rhombohedral beta-CuSCN, substitutional As impurity at the S site / r²SCAN with HSE06 band edges / transition level above valence band (0/-1) 1.24 eV / transition level below conduction band (0/-1) 2.18 eV
cubic K3Sb (Fm-3m), substitutional Sm impurity at the K site / DFT-HSE06 (remark: further charges may be stable; 4f levels left out) / transition level above valence band (+2/+1) 1.42 eV / transition level below conduction band (+2/+1) 0.05 eV / transition level above valence band (+1/0) 1.46 eV / transition level below conduction band (+1/0) 0.01 eV